[DFT-LDA] PbInGaO4 (space group Imma) (remark: doubtful: it includes the strain energy of another functional's geometry): energy of mixing from PbIn2O4 and PbGa2O4 in the Fd-3m structure = -20.00 meV/atom
[r²SCAN] hexagonal AsC2Hf4Te (space group P-6m2): resistivity times mean free path along worst axis = 49.8 ×10⁻¹⁶ Ω m²
[r²SCAN] monoclinic Al2F3 (space group C2/m): density of states within about 0.2 eV of the Fermi level = 0.050 states/eV per atom
[r²SCAN] ZrMn2CoIr4Ga2 (space group P4/mmm): shear modulus = 103 GPa, Young's modulus = 267 GPa
[r²SCAN] orthorhombic AlHf2Rh2 (space group Immm): interband ε2 (3 eV) = 15, interband ε2 (5 eV) = 11
[r²SCAN] Ba2EuTaO6 (space group R-3), (11-20) surface, ending in half a plane of O over O, from the bulk band edges: surface electron affinity = 4.85 eV
[r²SCAN] ScRe2 on 4H-SiC(000-1): interface energy = 0.94 J/m²
[r²SCAN+rVV10] AlB2-type YSi2(10-11)/foordite SnNb2O6(100) stack: shortest distance across = 3.02 Å, interface dipole = 0.10 eV